- Ti2VW [Fm-3m]: PET-OMat-S (machine-learned potential) E_f 0.1 eV/atom
- Zn2Sn2SbP3 [C2], electrons: r2SCAN+SOC (remark: The undoped crystal's own electrons and holes change the coefficient by 10 μV/K or more up to 10¹⁸ per cm³ at 900 K, and the second set's often at heavier doping and lower temperature too. Those values hang on the gap, and on giving electrons and holes the same relaxation time. r2SCAN usually makes a gap too narrow. HSE06 gives these bands a gap of 1.00 eV) 300 K Seebeck coefficient when doped to 1e+18 carriers per cubic centimeter -202 μV/K, 300 K Seebeck coefficient when doped to 1e+19 carriers per cubic centimeter -107 μV/K, 300 K Seebeck coefficient when doped to 1e+20 carriers per cubic centimeter -62 μV/K